DFT results

Q: What does DFT (PBEsol) give for Ag2 Ge1 Hg1 S4 [I-4]?
A: The unit-cell volume is 361.3 Å³ and the number of formula units Z is 2.

Q: What does DFT-LDA give for lutetium indium nitride (LuInN2) [I4_1/amd]?
A: The volume of the conventional unit cell is 200.5 Å³, the number of atoms in the cell is 16 and the volume per atom is 12.53 Å³.

Task: estimate the r2SCAN meta-GGA result for Co2CuPtAl4 [P1].
Answer: unit cell volume 102.5 Å³ and number of atoms in the cell 8

Task: estimate the r2SCAN meta-GGA result for zinc lead silicide (ZnPb3Si2) [Pn-3m].
Answer: conventional cell volume 323.3 Å³, number of formula units Z 2 and volume per atom 26.94 Å³